r²SCAN predicts that HfTa2Sb in Cmcm has an energy above the hull (EAH) of 0.0 meV per atom, a cohesive energy of 6.53 eV per atom, a total DOS at the Fermi energy of 0.47 per eV per atom, a γ_band of 4.44 mJ/(mol K²), a calculated density of 13.82 g/cm^3 and a formation energy per atom including spin-orbit coupling of -0.329 eV per atom.
r²SCAN gives purple plague (AuAl2) in Fm-3m an energy above the hull (EAH) of 0.0 meV per atom, a cohesive energy of 4.02 eV per atom, a total DOS at the Fermi energy of 0.29 per eV per atom, a γ_band of 2.07 mJ/(mol K²), a calculated density of 7.68 g/cm^3 and a formation energy per atom including spin-orbit coupling of -0.531 eV per atom. As measured, AuAl2 (Fm-3m) has a Sommerfeld coefficient of 3.03 mJ/(mol K²) (CaF2 type, low-temperature calorimetry), a density of 7.5 g/cm³ (C1) and a formation enthalpy of -30.2 kcal/mol (298 K).
r²SCAN predicts that the strontium gold gallium silicide Sr2Au4Ga3Si in P-4m2 has an energy above the hull (EAH) of 19 meV per atom, a cohesive energy of 3.64 eV per atom, a total DOS at the Fermi energy of 0.38 per eV per atom, a γ_band of 9.0 mJ/(mol K²), a calculated density of 9.47 g/cm^3 and a formation energy per atom including spin-orbit coupling of -0.615 eV per atom.
r²SCAN gives the lanthanum rhodium germanide LaRh5Ge2 in Immm an energy above the hull (EAH) of 53 meV per atom, a cohesive energy of 5.49 eV per atom, a total DOS at the Fermi energy of 0.62 per eV per atom, a γ_band of 11.60 mJ/(mol K²) and a calculated density of 9.89 g/cm^3.
r²SCAN gives ThGeO4 in I41/amd a lattice vibrational entropy at 50 K of 8.4 J/(mol K), a lattice vibrational entropy at 100 K of 33.0 J/(mol K), a lattice vibrational entropy at 200 K of 83.4 J/(mol K), a lattice vibrational entropy at 298 K of 124.8 J/(mol K), a lattice vibrational entropy at 600 K of 214.2 J/(mol K) and a lattice vibrational entropy at 1000 K of 286.8 J/(mol K).
r2SCAN+rVV10 predicts that the barium manganese plutonium selenide Ba2MnPuSe5 in Cmc21 has an energy above the hull (EAH) of 8 meV per atom, a cohesive energy of 4.63 eV per atom, a total DOS at the Fermi energy of 0.19 per eV per atom, a γ_band of 3.96 mJ/(mol K²), a calculated density of 6.12 g/cm^3 and a formation energy per atom including spin-orbit coupling of -1.844 eV per atom.
r²SCAN predicts that green phase BaHo2CuO5 has a lattice vibrational entropy at 50 K of 17.1 J/(mol K), a lattice vibrational entropy at 100 K of 61.2 J/(mol K), a lattice vibrational entropy at 200 K of 147.6 J/(mol K), a lattice vibrational entropy at 298 K of 216.9 J/(mol K), a lattice vibrational entropy at 600 K of 359.1 J/(mol K) and a lattice vibrational entropy at 1000 K of 470.7 J/(mol K).
r2SCAN+rVV10 predicts that RbGd2CuSe4 in Cmcm has a lattice vibrational entropy at 50 K of 48.8 J/(mol K), a lattice vibrational entropy at 100 K of 133.6 J/(mol K), a lattice vibrational entropy at 200 K of 252.8 J/(mol K), a lattice vibrational entropy at 298 K of 328.8 J/(mol K), a lattice vibrational entropy at 600 K of 465.6 J/(mol K) and a lattice vibrational entropy at 1000 K of 567.2 J/(mol K).
r²SCAN predicts that the sodium silver fluoride NaAgF4 in I4/mcm has a heat capacity at 50 K and constant volume of 30.6 J/(mol K), a heat capacity at 100 K and constant volume of 71.4 J/(mol K), a heat capacity at 200 K and constant volume of 111.6 J/(mol K), a heat capacity at 298 K and constant volume of 128.4 J/(mol K), a heat capacity at 600 K and constant volume of 143.4 J/(mol K) and a heat capacity at 1000 K and constant volume of 147.0 J/(mol K).
PBEsol+DMFT gives the calcium nickel nitride Ca3NiN3 in Cmcm an electronic specific heat coefficient Cel/T of 27.307 mJ/(mol K²).
r²SCAN gives the Ba-Pd-Al compound BaPd2Al in R-3m an energy above the hull (EAH) of 20 meV per atom, a cohesive energy of 4.20 eV per atom, a total DOS at the Fermi energy of 0.48 per eV per atom, a γ_band of 4.52 mJ/(mol K²) and a calculated density of 6.58 g/cm^3.
r²SCAN predicts that the Cr-Ir compound CrIr in Cmmm has an energy above the hull (EAH) of 0.0 meV per atom, a cohesive energy of 5.56 eV per atom, a total DOS at the Fermi energy of 0.57 per eV per atom, a γ_band of 2.70 mJ/(mol K²), a calculated density of 15.09 g/cm^3 and a formation energy per atom including spin-orbit coupling of -0.251 eV per atom.
r²SCAN predicts that ScRu3C in Pm-3m has an energy above the hull (EAH) of 0.0 meV per atom, a cohesive energy of 6.41 eV per atom, a total DOS at the Fermi energy of 0.46 per eV per atom, a γ_band of 5.45 mJ/(mol K²) and a calculated density of 8.96 g/cm^3.
r²SCAN predicts that Sr4H5F3 in P-43m has a direction-averaged CLTE at room temperature of 15.17 ppm/°C, a Gruneisen gamma at room temperature of 1.342, a heat capacity at room temperature under constant pressure of 204.8 J/(mol K) and an entropy S at T = 298.15 K of 241.1 J/(mol K).
r²SCAN predicts that ScFe4Al8 in I4/mmm has a heat capacity at 50 K and constant volume of 29 J/(mol K), a heat capacity at 100 K and constant volume of 126 J/(mol K), a heat capacity at 200 K and constant volume of 243 J/(mol K), a heat capacity at 298 K and constant volume of 283 J/(mol K), a heat capacity at 600 K and constant volume of 313 J/(mol K) and a heat capacity at 1000 K and constant volume of 320 J/(mol K).
self-consistent phonons (a learned potential corrected by r2SCAN+rVV10, on DFT's structure as the potential relaxed it when warm) predicts that Li2Zr2Rh2TlSb in I-42d (temperature: 300) has a SCPH phonon free energy at room temperature using a machine-learned potential corrected to r2SCAN of -8.5 meV per atom, a SCPH vibrational entropy S_vib at room temperature (r2SCAN-corrected potential) of 240.0 J/(mol K), a minimum T with no imaginary phonon modes (SCPH + r²SCAN-corrected MLIP) of 0.0 K and an anharmonicity measure σ^A at room temperature without zero-point motion (SCPH, r2SCAN-corrected potential) of 0.16.
r²SCAN predicts that the Sc-Ir-In compound Sc6IrIn5 in Immm has an energy above the hull (EAH) of 47 meV per atom, a cohesive energy of 4.21 eV per atom, a total DOS at the Fermi energy of 0.64 per eV per atom, a γ_band of 18.2 mJ/(mol K²), a calculated density of 6.74 g/cm^3 and a formation energy per atom including spin-orbit coupling of -0.607 eV per atom.
PBEsol+DMFT predicts that the Nb-Ir-Cu-Al compound NbIrCuAl in P-43m has an electronic specific heat coefficient Cel/T of 1.596 mJ/(mol K²).
r²SCAN gives the Sr-Ag-Sn compound Sr2AgSn in P4/mmm an energy above the hull (EAH) of 87 meV per atom, a cohesive energy of 2.94 eV per atom, a total DOS at the Fermi energy of 0.44 per eV per atom, a γ_band of 4.12 mJ/(mol K²), a calculated density of 5.31 g/cm^3 and a formation energy per atom including spin-orbit coupling of -0.506 eV per atom.
r2SCAN+U predicts that sarcopside-type Co3(PO4)2 has a lattice vibrational entropy at 50 K of 10 J/(mol K), a lattice vibrational entropy at 100 K of 49 J/(mol K), a lattice vibrational entropy at 200 K of 139 J/(mol K), a lattice vibrational entropy at 298 K of 217 J/(mol K), a lattice vibrational entropy at 600 K of 396 J/(mol K) and a lattice vibrational entropy at 1000 K of 549 J/(mol K).
r²SCAN predicts that the Hf-Ir-Al compound Hf2Ir2Al in Immm has an energy above the hull (EAH) of 80 meV per atom, a cohesive energy of 7.06 eV per atom, a total DOS at the Fermi energy of 0.60 per eV per atom, a γ_band of 7.10 mJ/(mol K²), a calculated density of 14.4 g/cm^3 and a formation energy per atom including spin-orbit coupling of -0.955 eV per atom.
r²SCAN predicts that the calcium silver gold silicide Ca2AgAu4Si3 in P-4m2 has an energy above the hull (EAH) of 59 meV per atom, a cohesive energy of 3.92 eV per atom, a total DOS at the Fermi energy of 0.34 per eV per atom, a γ_band of 8.0 mJ/(mol K²), a calculated density of 8.94 g/cm^3 and a formation energy per atom including spin-orbit coupling of -0.472 eV per atom.
PBEsol+DMFT gives Rh2Ni2AsP in P4mm an electronic specific heat coefficient Cel/T of 2.208 mJ/(mol K²).
r2SCAN+rVV10, harmonic predicts that the thulium telluride Tm2Te3 in Fddd has an ω_max (r2SCAN) of 172 cm^-1, a DFT (r2SCAN) vibrational entropy at T = 298 K of 226.5 J/(mol K), a frequency of the leading phonon instability in r²SCAN (negative, 0 if no mode is unstable) of 0 cm^-1, a single-axis r.m.s. atomic displacement √⟨u²⟩ of Te at T = 0 K (r2SCAN meta-GGA) of 0.0388 angstrom, a tellurium phonon band centre ωav (r2SCAN) of 105 cm^-1 and a mean force constant of Te (r2SCAN) of 92 N/m.
r²SCAN gives the Y-Cu-Sn compound Y3CuSn3 in C2/m an energy above the hull (EAH) of 41 meV per atom, a cohesive energy of 4.46 eV per atom, a total DOS at the Fermi energy of 0.44 per eV per atom, a γ_band of 7.21 mJ/(mol K²), a calculated density of 6.54 g/cm^3 and a formation energy per atom including spin-orbit coupling of -0.740 eV per atom.
r²SCAN predicts that Zr6NiSn2H10 in P-62c has an energy above the hull (EAH) of 102 meV per atom, a cohesive energy of 4.13 eV per atom, a total DOS at the Fermi energy of 0.41 per eV per atom, a γ_band of 18.2 mJ/(mol K²), a calculated density of 6.75 g/cm^3 and a formation energy per atom including spin-orbit coupling of -0.517 eV per atom.
r²SCAN gives the Sc-Mg-Au-Al compound Sc2MgAu4Al in R-3m an energy above the hull (EAH) of 31 meV per atom, a cohesive energy of 4.14 eV per atom, a total DOS at the Fermi energy of 0.43 per eV per atom, a γ_band of 8.16 mJ/(mol K²), a calculated density of 10.73 g/cm^3 and a formation energy per atom including spin-orbit coupling of -0.780 eV per atom.
r²SCAN predicts that BaAl2TeO6 in C2/c has a lattice vibrational entropy at 50 K of 17 J/(mol K), a lattice vibrational entropy at 100 K of 54 J/(mol K), a lattice vibrational entropy at 200 K of 131 J/(mol K), a lattice vibrational entropy at 298 K of 197 J/(mol K), a lattice vibrational entropy at 600 K of 342 J/(mol K) and a lattice vibrational entropy at 1000 K of 462 J/(mol K).
r2SCAN+rVV10 predicts that the strontium calcium palladium antimonide Sr2CaPd3Sb4 in P-4m2 has an energy above the hull (EAH) of 89 meV per atom, a cohesive energy of 3.92 eV per atom, a total DOS at the Fermi energy of 0.47 per eV per atom, a γ_band of 11.1 mJ/(mol K²), a calculated density of 6.72 g/cm^3 and a formation energy per atom including spin-orbit coupling of -0.858 eV per atom.
r²SCAN predicts that the yttrium scandium palladium oxide Y2ScPdO in P4/mmm has an energy above the hull (EAH) of 119 meV per atom, a cohesive energy of 5.41 eV per atom, a total DOS at the Fermi energy of 0.57 per eV per atom, a γ_band of 6.70 mJ/(mol K²) and a calculated density of 5.96 g/cm^3.
r2SCAN+rVV10 predicts that the potassium mercury antimonide KHgSb in P63/mmc has an energy above the hull (EAH) of 0.0 meV per atom, a cohesive energy of 1.93 eV per atom, a total DOS at the Fermi energy of 0.03 per eV per atom, a γ_band of 0.21 mJ/(mol K²), a calculated density of 5.99 g/cm^3 and a formation energy per atom including spin-orbit coupling of -0.474 eV per atom.
PBEsol+DMFT gives the W-Pt-Ni compound WPt2Ni2 in C2/m an electronic specific heat coefficient Cel/T of 9.685 mJ/(mol K²).